DFT results

| Crystal | Symmetry | Theory | Result |
|---|---|---|---|
| LuV2O6 | P-1 | r2SCAN+U shifted to the HSE06 gap | zero-frequency electronic refractive index 2.29; clamped-ion dielectric permittivity ε(∞) 5.24; index of refraction n for 589 nm light 2.45; Δn(λ → ∞) 0.210; birefringence value (Δn) at λ = 589 nm 0.294; photon energy hν at the 1 per micron onset of direct absorption 2.61 eV |
| C6H10Cl4N2Pt | P21/c | r2SCAN+rVV10 shifted to the HSE06 gap | zero-frequency electronic refractive index 1.81; clamped-ion dielectric permittivity ε(∞) 3.27; index of refraction n for 589 nm light 1.86; Δn(λ → ∞) 0.048; birefringence value (Δn) at λ = 589 nm 0.073; constringence 21 |